Computed values

DFT-HSE06 gives La$_{3}$S$_{3}$Sc$_{2}$Se$_{3}$Y (No. 8) a density of states within about 0.4 eV of the Fermi level of 0.360 states/eV per atom.

DFT-PBEsol predicts that pyrite-type O$_{2}$Os has a density of states within about 0.4 eV of the Fermi level of 0.522 states/eV per atom.

HSEsol gives CaMgNb2B8 (Immm) a density of states within about 0.4 eV of the Fermi level of 0.174 states/eV per atom.

DFT-HSE06 gives a neutral vacant Ti site (6-fold site) in Sb$_{5}$Ti$_{10}$V (No. 5) (32-atom supercell) a density of states within about 0.4 eV of the Fermi level of 0.577 states/eV per atom.

WC predicts that HfIr$_{2}$TiY (No. 22) has a density of states within about 0.4 eV of the Fermi level of 0.852 states/eV per atom.

DFT-r2SCAN gives a neutral Zr vacancy in ZrNbGe2Sb2 (P4mm) (24-atom cell) a density of states within about 0.4 eV of the Fermi level of 0.348 states/eV per atom.

DFT-r2SCAN gives Zr substituting for La in La2InGe2 (P4/mbm) (12.5% Zr) a density of states within about 0.4 eV of the Fermi level of 0.433 states/eV per atom.

DFT-r2SCAN predicts that Cu$_{3}$Mo$_{2}$Pt$_{6}$W (No. 65) (+1% equibiaxial strain in (001)) has a density of states within about 0.4 eV of the Fermi level of 0.533 states/eV per atom, an energy relative to the unstrained cell of 2.781 meV/atom and a mean in-plane stress, positive in tension of 2.836 GPa.